Computed values

CdMn2Cl6 (C2/m)
functional: HSE06
calculated electronic band gap of a single layer: 4.94 eV

triclinic NaSeBr4 (No. 2)
functional: HSE06
calculated electronic band gap of a single layer: 1.27 eV

monoclinic HgGeBr4 (No. 12)
functional: HSE06
calculated electronic band gap of a single layer: 2.57 eV